First-principles data

1. triclinic titanium tantalum vanadium oxide Ti₂Ta₃V₃O₁₆ (space group P1̄, triclinic): r2SCAN wavenumber of the lowest optical phonon at the Γ point -137 1/cm
2. monoclinic In₃Bi₂Sb₄S₁₂Cl₃ (space group C2/m, monoclinic): r2SCAN+rVV10 wavenumber of the lowest optical phonon at the Γ point 24 1/cm, highest optical phonon frequency for q → 0 including the nonanalytic term 309 1/cm, mean polar phonon frequency 40 1/cm
3. triclinic iron niobium oxide Fe₅NbO₁₀ (space group P1̄, triclinic): r2SCAN+U wavenumber of the lowest optical phonon at the Γ point 107 1/cm